First-principles data

r2SCAN and HSE06 run on YEuSi4N7 (P63mc) (remark: has imaginary modes) finished: optical permittivity ε_opt = 4.79, real part of the refractive index = 2.19, refractive index anisotropy (Δn) = 0.002, reflectance R (hν < Eg) = 0.139, optical polarizability = 20.4 Å³ per formula unit, highest polar LO phonon frequency = 1072 cm⁻¹
r2SCAN and r2SCAN+rVV10 run on AlGa3Se4 (P63mc) finished: optical permittivity ε_opt = 6.58, ε_ionic = 2.00, real part of the refractive index = 2.56, refractive index anisotropy (Δn) = 0.340, reflectance R (hν < Eg) = 0.193, optical polarizability = 30.6 Å³ per formula unit
HSE06 hybrid DFT run on olivine-type SnCa2S4 finished: optical permittivity ε_opt = 4.25, real part of the refractive index = 2.06, refractive index anisotropy (Δn) = 0.127, reflectance R (hν < Eg) = 0.120, optical polarizability = 23.0 Å³ per formula unit
r2SCAN and HSE06 run on lacunar spinel Mo4AlS8 (F-43m) finished: optical permittivity ε_opt = 9.16, ε_ionic = 0.81, real part of the refractive index = 3.03, refractive index anisotropy (Δn) = 0.000, reflectance R (hν < Eg) = 0.253, optical polarizability = 40.9 Å³ per formula unit
HSE06 hybrid DFT run on Ag2Ba2TeSF2 (P4mm) finished: optical permittivity ε_opt = 4.98, real part of the refractive index = 2.23, refractive index anisotropy (Δn) = 0.265, reflectance R (hν < Eg) = 0.145, optical polarizability = 25.2 Å³ per formula unit
r2SCAN and HSE06 run on ZrPdF6 (R-3) finished: optical permittivity ε_opt = 2.39, ε_ionic = 3.82, real part of the refractive index = 1.55, refractive index anisotropy (Δn) = 0.030, reflectance R (hν < Eg) = 0.046, optical polarizability = 9.31 Å³ per formula unit
HSE06 hybrid DFT run on CuGeO3 (R-3) finished: optical permittivity ε_opt = 2.67, real part of the refractive index = 1.63, refractive index anisotropy (Δn) = 0.032, reflectance R (hν < Eg) = 0.058, optical polarizability = 7.26 Å³ per formula unit [lab value: CuGeO3 (Pmma): electronic permittivity 3 (along y, axis labelled y in source)]
r2SCAN meta-GGA run on InLa3O6 (Cmc21) finished: optical permittivity ε_opt = 4.21, ε_ionic = 13.5, real part of the refractive index = 2.05, refractive index anisotropy (Δn) = 0.060, reflectance R (hν < Eg) = 0.119, optical polarizability = 20.3 Å³ per formula unit
HSE06 hybrid DFT run on ScHo3O6 (R-3) finished: optical permittivity ε_opt = 3.65, real part of the refractive index = 1.91, refractive index anisotropy (Δn) = 0.021, reflectance R (hν < Eg) = 0.098, optical polarizability = 15.5 Å³ per formula unit
r2SCAN meta-GGA run on tetragonal perovskite TiBaO3 (remark: has imaginary modes) finished: optical permittivity ε_opt = 5.46, real part of the refractive index = 2.34, refractive index anisotropy (Δn) = 0.152, reflectance R (hν < Eg) = 0.160, optical polarizability = 9.26 Å³ per formula unit, highest polar LO phonon frequency = 739 cm⁻¹ [lab value: electronic permittivity 5.4, refractive index 2.4 (average index), size of the birefringence 0.072 (tetragonal, single crystal, at 546.1 nm)]
r2SCAN meta-GGA run on Nb2MgO6 (P42/mnm) (remark: has imaginary modes) finished: optical permittivity ε_opt = 5.40, real part of the refractive index = 2.32, refractive index anisotropy (Δn) = 0.106, reflectance R (hν < Eg) = 0.159, optical polarizability = 14.6 Å³ per formula unit, highest polar LO phonon frequency = 857 cm⁻¹
HSE06 hybrid DFT run on CaSnSiO5 (C2/c) finished: optical permittivity ε_opt = 3.10, real part of the refractive index = 1.76, refractive index anisotropy (Δn) = 0.045, reflectance R (hν < Eg) = 0.076, optical polarizability = 9.65 Å³ per formula unit [lab value: refractive index 1.784 (malayaite, at 589 nm, single value given for biaxial mineral)]
r2SCAN+U and HSE06 run on CaMnC2O6 (R-3) finished: optical permittivity ε_opt = 2.78, ε_ionic = 5.88, real part of the refractive index = 1.67, refractive index anisotropy (Δn) = 0.189, reflectance R (hν < Eg) = 0.062, optical polarizability = 9.98 Å³ per formula unit [lab value: refractive index 1.73 (kutnahorite, at 589 nm, in the basal plane), size of the birefringence 0.19 (kutnahorite, at 589 nm)]
HSE06 hybrid DFT run on TiO2 (Pbcn) finished: optical permittivity ε_opt = 5.98, lowest zone-center optical phonon frequency = 41 cm⁻¹, ω_max(Γ) with LO–TO splitting = 856 cm⁻¹ [lab value: TiO2 (rutile, P42/mnm): electronic permittivity 7.3 (square of refractive index)]
r2SCAN meta-GGA run on LiKSe (P4/nmm) finished: optical permittivity ε_opt = 3.71, ε_ionic = 4.13, real part of the refractive index = 1.93, refractive index anisotropy (Δn) = 0.041, reflectance R (hν < Eg) = 0.100, optical polarizability = 8.28 Å³ per formula unit
r2SCAN+U and HSE06 run on MoNbFeO6 (P42nm) finished: optical permittivity ε_opt = 6.35, real part of the refractive index = 2.52, refractive index anisotropy (Δn) = 0.003, reflectance R (hν < Eg) = 0.187, optical polarizability = 15.7 Å³ per formula unit, highest polar LO phonon frequency = 829 cm⁻¹
HSE06 hybrid DFT run on K2Se2O7 (C2/c) finished: optical permittivity ε_opt = 2.43, real part of the refractive index = 1.56, refractive index anisotropy (Δn) = 0.062, reflectance R (hν < Eg) = 0.048, optical polarizability = 14.0 Å³ per formula unit
r2SCAN and HSE06 run on GaFeLa3S7 (P63) finished: optical permittivity ε_opt = 6.31, ε_ionic = 11.6, real part of the refractive index = 2.51, refractive index anisotropy (Δn) = 0.018, reflectance R (hν < Eg) = 0.185, optical polarizability = 41.9 Å³ per formula unit
r2SCAN and r2SCAN+rVV10 run on BaAg2GeTeS3 (P1) finished: optical permittivity ε_opt = 6.81, ε_ionic = 7.47, real part of the refractive index = 2.61, refractive index anisotropy (Δn) = 0.259, reflectance R (hν < Eg) = 0.199, optical polarizability = 32.0 Å³ per formula unit
r2SCAN and r2SCAN+rVV10 run on PtB2S4O16 (P-1) finished: optical permittivity ε_opt = 2.65, ε_ionic = 1.69, real part of the refractive index = 1.63, refractive index anisotropy (Δn) = 0.155, reflectance R (hν < Eg) = 0.057, optical polarizability = 24.0 Å³ per formula unit
r2SCAN and r2SCAN+rVV10 run on C18H6Ca3O12 (R-3) finished: optical permittivity ε_opt = 2.90, ε_ionic = 2.20, real part of the refractive index = 1.70, refractive index anisotropy (Δn) = 0.357, reflectance R (hν < Eg) = 0.068, optical polarizability = 40.6 Å³ per formula unit
r2SCAN meta-GGA run on Mg2Pb (Fm-3m) finished: optical permittivity ε_opt = 18.8, ε_ionic = 6.77, real part of the refractive index = 4.34, refractive index anisotropy (Δn) = 0.000, reflectance R (hν < Eg) = 0.391, optical polarizability = 16.3 Å³ per formula unit
HSE06 hybrid DFT run on Ba2MnTaO6 (I4/mmm) finished: optical permittivity ε_opt = 4.72, real part of the refractive index = 2.17, refractive index anisotropy (Δn) = 0.147, reflectance R (hν < Eg) = 0.136, optical polarizability = 17.8 Å³ per formula unit
HSE06 hybrid DFT run on V3P2O8 (P21/c) finished: optical permittivity ε_opt = 2.94, real part of the refractive index = 1.71, refractive index anisotropy (Δn) = 0.036, reflectance R (hν < Eg) = 0.069, optical polarizability = 15.7 Å³ per formula unit